{"formula": "hexagonal TiAs", "sg": "P6_3/mmc", "xc": "the RPA on formation and cohesion (on r2SCAN's orbitals)", "remark": "from hcp Ti and grey As", "RPA energy of formation ΔEf [eV per atom]": -0.97}
{"formula": "monoclinic ZrHfPb2O6", "sg": "Cm", "xc": "the RPA on formation and cohesion (on r2SCAN's orbitals)", "remark": "from hcp Zr", "RPA energy of formation ΔEf [eV per atom]": -2.72}
{"formula": "tetragonal GaAg2BS4", "sg": "I-4", "xc": "the RPA on formation and cohesion (on r2SCAN's orbitals)", "RPA energy of formation ΔEf [eV per atom]": -0.50, "RPA cohesive energy [eV per atom]": 3.59}